Simulation summary

SrPbSe2 [P4/mmm] was studied in LAK, where its volume per atom equals 31 Å³ per atom.

Within hybrid DFT (HSE06), a C interstitial in amorphous AlN (atomic ratio Al:N = 50:50) (remark: this method missed its lab check in oxides; a learned potential made the glass; only 2 of 6 sites gave a value) is found to have a σ of the vertical level E − E_V over sites, q = 0 → -1 of 0.29 eV.

AsAt3 [R-3] was studied in rVV10, where its bulk elastic modulus equals 18 GPa.

Within DFT (r2SCAN), BaPd2O3 [I4_1/amd] is found to have a m_e* (DOS) of 3.7 m_0, an effective density of states for electrons at T = 300 K of 1.8e+20 cm^-3, an energy distance from the lowest conduction band to the next of 0.43 eV, a hole effective mass of 2.5 m_0, a hole density-of-states effective mass of 4.1 m_0 and a valence band effective density of states N_v at 300 K of 2.1e+20 cm^-3.